Calculations on monoclinic AlCa₄In in C2/c, No. 15 with r²SCAN (remark: metallic, and in good metals electrons carry most of the heat) yield a bulk/shear modulus ratio of 1.92, a longitudinal sound velocity of 4.23 km/s, a transverse speed of sound of 2.34 km/s, an average speed of sound of 2.61 km/s, a Debye temperature of 244 K and a minimum lattice contribution to the thermal conductivity of 0.49 W/m·K.
With r²SCAN, we obtain for Cu2HgSiSe4 in Pmn21 a Cu 3d orbital occupancy per atom of 9.8, an occupied Cu 3d band center relative to the valence band maximum of -1.82 eV, a Hg 5d orbital occupancy per atom of 10, an occupied Hg 5d band center relative to the valence band maximum of -7.30 eV, a Si 3p orbital occupancy per atom of 2.3 and a Se 4p orbital occupancy per atom of 4.7.
Calculations on Dy12Re5C15 in P-62m with r²SCAN yield a density of states at the Fermi level with spin-orbit coupling of 0.29 per eV per atom.
With r²SCAN, we obtain for hexagonal HfSc₂Zn₆ in P6/mmm, No. 191 a local magnetic moment on Sc of 0.10 Bohr magnetons and a local magnetic moment on Hf of 0.22 Bohr magnetons.